(C$_2$H$_6$OS)(CH$_2$Cl$_2$) (P$\bar{1}$) | r²SCAN+rVV10 | calculated energy gap: 4.0 eV
AgCu5 (P4/mmm), -0.75% uniaxial strain along [110] | r²SCAN+SOC | calculated energy gap: 0.0 eV
V$_{12}$Sn$_3$Sb (Pmmm) | r2SCAN | calculated energy gap: 0.0 eV
NaMgAs (F-43m) | HSE06 | calculated energy gap: 1.7 eV
SrTa2O6 (P4/mmm) | HSE06 | calculated energy gap: 3.6 eV [experimental value: SrTa2O6 (orthorhombic, Pnma): band gap 4.4 eV]
2H-ScCuO$_2$ (P6$_3$/mmc) | r²SCAN0 | calculated energy gap: 4.7 eV [experimental value: ScCuO2 (phase not stated): optical gap 3.3 eV]
Cs$_2$Bi$_2$NpS$_6$ (C2/m) | HSE06 | calculated energy gap: 2.3 eV
Sn$_2$Mn$_2$S$_3$Te (Pm) | PBEsol+DMFT | calculated energy gap: 1.4 eV
BaLaSb2Te6 (P21/c) | HSE06 | calculated energy gap: 0.4 eV
(001) fcc Rh surface, t$_{film}$ = 17.0 Å | LDA | calculated energy gap: 0.0 eV [experimental value: bulk Rh (Fm-3m): band gap 0 eV (a metal, no gap)]
Ba2LaRuO6 (R-3), -1% uniaxial strain along [0001] | B1WC (remark: not the ground state) | calculated energy gap: 1.9 eV
ZrFe$_4$Ge$_6$ (I$\bar{4}$2m) | r2SCAN | calculated energy gap: 0.0 eV
Li$_2$NiP$_2$ (P4/mbm) | HSE06 | calculated energy gap: 0.0 eV
Cd(OH)F (P2$_1$2$_1$2$_1$) | HSE06 | calculated energy gap: 3.8 eV
Mg4V7Tc5O24 (R3) | r2SCAN | calculated energy gap: 0.0 eV
BaGd$_2$Se$_3$ (P$\bar{3}$m1) | HSE06 (remark: not the ground state) | calculated energy gap: 0.0 eV
double perovskite Cs$_2$NaScBr$_6$ | HSE06 | calculated energy gap: 4.5 eV
rock-salt ScN (Fm$\bar{3}$m) | rVV10 | calculated energy gap: 0.0 eV [experimental value: band gap 0.9 eV]
Cs$_4$H$_2$BrF (Imma) | HSE06 | calculated energy gap: 4.1 eV
inverse spinel MgFe$_2$O$_4$ (P4$_1$22) | HSE06 | calculated energy gap: 3.4 eV
YMoN$_3$ (C2/c) | HSE06 | calculated energy gap: 3.0 eV
C2H4N2S2 (P21/c), at 4 GPa | evGW@r²SCAN | calculated energy gap: 4.2 eV
ScMo$_5$ (C2/m), pressurized to 6 GPa | HSE06 | calculated energy gap: 0.0 eV
ThRhAs (P$\bar{4}$3m) | HSE06 | calculated energy gap: 0.0 eV
TiWS2Te2 (P-6m2), +2% uniaxial strain along [11-20], other dimensions held | HSE06 | calculated energy gap: 0.0 eV
Ba$_2$CaSb$_2$ (P$\bar{3}$m1) | HSE12 | calculated energy gap: 0.9 eV
NiMn$_2$O$_4$ (P1) | HSE06 | calculated energy gap: 1.5 eV
AlNbBr8 (Cmcm) | evGW0 | calculated energy gap: 3.8 eV
CoFe$_5$ (Amm2), uniaxially strained by +2.4% along [100] | r2SCAN | calculated energy gap: 0.0 eV
LiNbO3-type MnTiO$_3$ | r²SCAN+U | calculated energy gap: 2.4 eV